Calculated properties

Task: estimate the r²SCAN+rVV10 result for RbCuZrTeSe2 in Cmcm.
Answer: unit-cell volume 661.4 Å³ and number of formula units Z 4

Q: What does PBEsol+D3 give for rhombohedral ordered Hg0.5Zn0.5Se in R3m?
A: The unit cell volume (hexagonal axes, 12 atoms) is 306.0 Å³.

Q: What does DFT (r2SCAN) give for monoclinic LiInGe2O6 in C2/c?
A: The unit cell volume (Z = 4) is 485.6 Å³.

Task: estimate the MACE-MPA-0 (machine-learned potential) result for orthorhombic TiTaCr in Imma.
Answer: conventional cell volume (12 atoms) 184.4 Å³

Q: What does r²SCAN+D3(BJ) give for monoclinic ScYO3 in P21/m?
A: The unit cell volume is 137.1 Å³, the number of atoms in the cell is 10 and the volume per atom is 13.71 Å³.

Q: What does DFT (r2SCAN) give for tetragonal LuV31C31H in I4mm?
A: The unit cell volume (Z = 2) is 1156 Å³ and the volume per atom is 9.030 Å³.

Q: What does hybrid DFT (HSE06) give for trigonal CoBi2O6 in P-31m?
A: The cell volume (9 atoms) is 114.2 Å³.

Q: What does r²SCAN+SOC give for orthorhombic TaHfMo2P4 in Pmm2?
A: The volume of the unit cell (Z = 1) is 124.7 Å³.

Task: estimate the SevenNet-l3i5 (machine-learned potential) result for trigonal La2Y3LuO9 in P3m1.
Answer: volume of the unit cell 219.0 Å³, number of formula units Z 1 and volume per atom 14.60 Å³

Q: What does DFT (PBE) give for orthorhombic Y2InN3 in Immm?
A: The cell volume V (12 atoms) is 170.7 Å³.

Q: What does PET-OMat-S (machine-learned potential) give for BaSrCl4 in P4/mmm?
A: The volume of the unit cell is 189.1 Å³ and the number of formula units Z is 1.

Task: estimate the DFT (r2SCAN) result for tetragonal BaSrMg2Ge2 in P4mm.
Answer: cell volume V 165.4 Å³ and number of atoms in the cell 6